DFT results

Calculations on BaYCuS3 (space group Cmcm) (at 600 K) with r2SCAN yield an intragrain lattice thermal conductivity along a for a grain size of 100 nm of 1.4 W/mK, a κL along b in a single 100 nm grain of 0.66 W/mK and a c-axis κph within one 100 nm crystallite of 1.0 W/mK. With r2SCAN, we obtain for Ba3Ho2Cu2PtO10 (space group C2/m, no. 12) (300 K) an intragrain lattice thermal conductivity along a for a grain size of 100 nm of 2.6 W/mK, a κL along b in a single 100 nm grain of 3.0 W/mK and a c-axis κph within one 100 nm crystallite of 2.6 W/mK. Calculations on Na2SnTeO6 (space group P21/c) (at 300 K) with r2SCAN yield an intragrain lattice thermal conductivity along a for a grain size of 100 nm of 4.7 W/mK, a κL along b in a single 100 nm grain of 4.5 W/mK and a c-axis κph within one 100 nm crystallite of 4.8 W/mK. Calculations on BaGa2Te4 (space group P4/nbm) (at 300 K) with r2SCAN+rVV10 yield an intragrain lattice thermal conductivity along a for a grain size of 100 nm of 1.0 W/mK, a κL along b in a single 100 nm grain of 1.0 W/mK and a c-axis κph within one 100 nm crystallite of 1.8 W/mK. Calculations on LaAs2P (space group Pm) (at 300 K) with r2SCAN (remark: metallic, and in good metals electrons carry most of the heat; the lattice part leaves out scattering by electrons, so may be too high) yield an intragrain lattice thermal conductivity along a for a grain size of 100 nm of 3.0 W/mK, a κL along b in a single 100 nm grain of 5.6 W/mK and a c-axis κph within one 100 nm crystallite of 3.1 W/mK. With r2SCAN+U, we obtain for BaY2NiO5 (space group Immm) (at 300 K) an intragrain lattice thermal conductivity along a for a grain size of 100 nm of 3.4 W/mK, a κL along b in a single 100 nm grain of 2.8 W/mK and a c-axis κph within one 100 nm crystallite of 2.1 W/mK. With r2SCAN, we obtain for AgSc(SeO4)2 (space group C2/m, no. 12) (300 K) an intragrain lattice thermal conductivity along a for a grain size of 100 nm of 1.1 W/mK. With r2SCAN+U, we obtain for BaW2O6 (space group C2/m, no. 12) (600 K) an intragrain lattice thermal conductivity along a for a grain size of 100 nm of 2.0 W/mK, a κL along b in a single 100 nm grain of 2.1 W/mK and a c-axis κph within one 100 nm crystallite of 1.0 W/mK. With r2SCAN+rVV10, we obtain for KZnAs (space group P63/mmc, no. 194) (300 K) an intragrain lattice thermal conductivity along a for a grain size of 100 nm of 4.0 W/mK, a κL along b in a single 100 nm grain of 4.0 W/mK and a c-axis κph within one 100 nm crystallite of 1.1 W/mK. With r2SCAN, we obtain for Ca2Pb (space group Pnma) (at 600 K) an intragrain lattice thermal conductivity along a for a grain size of 100 nm of 0.51 W/mK, a κL along b in a single 100 nm grain of 0.66 W/mK and a c-axis κph within one 100 nm crystallite of 0.53 W/mK. With r2SCAN, we obtain for CsSi(P2O7)F (space group P21) (at 300 K) an intragrain lattice thermal conductivity along a for a grain size of 100 nm of 3.4 W/mK, a κL along b in a single 100 nm grain of 1.5 W/mK and a c-axis κph within one 100 nm crystallite of 0.54 W/mK. With r2SCAN, we obtain for BaAl(BO3)F2 (space group P-62c, no. 190) (600 K) an intragrain lattice thermal conductivity along a for a grain size of 100 nm of 1.7 W/mK, a κL along b in a single 100 nm grain of 1.7 W/mK and a c-axis κph within one 100 nm crystallite of 1.2 W/mK.